crystal, symmetry, method, remark, result
D019 Mn₃Ge, -, HSEsol, -, net moment per formula unit 4.09 μB
AuKO₂, No. 47, DFT-HSE06, -, net magnetic moment 0.00 μB/formula unit
RuPrSi₂, No. 11, PBEsol+SOC, other calculations of this phase find no net moment, net magnetic moment 2.02 μB per formula unit
TiInLaBaO₆, No. 146, DFT-r2SCAN, -, total spin moment 0.00 μB per formula unit
Al₃RuSc₆, No. 11, DFT-r2SCAN, -, net moment 0.00 μB/formula unit
GaNiPt₂, No. 123, DFT-PBEsol, -, net moment per formula unit 0.00 μB
BePtCa, No. 194, DFT-r2SCAN, -, net magnetic moment 0.00 μB/formula unit
ZnHgS₂, No. 122, DFT-r2SCAN, -, total spin moment per formula unit 0.00 μB
Ta₂BiY₂TlO₁₂, No. 13, DFT-r2SCAN, -, total magnetic moment 0.00 μB per formula unit
Nb₈KO₁₄, No. 12, DFT-r2SCAN, -, total spin moment per formula unit 0.00 μB
Pt₂K₂Te, No. 69, r2SCAN+rVV10, -, total spin moment 0.00 μB per formula unit
Ca3NiTaO7, I4mm, DFT-r2SCAN, another spin order may be lower, total spin moment 1.00 μB/formula unit
Cs₃SbO₄, No. 215, DFT-r2SCAN, -, magnetic moment 0.00 μB per formula unit
OsLiSi, No. 129, DFT-r2SCAN, -, net moment 0.00 μB/formula unit
Co3CuO, Pm-3m, DFT-r2SCAN, another spin order may be lower, net magnetic moment 4.26 μB/formula unit
Sr4RuNbO8, Cmmm, DFT-r2SCAN, -, magnetic moment per formula unit 0.00 μB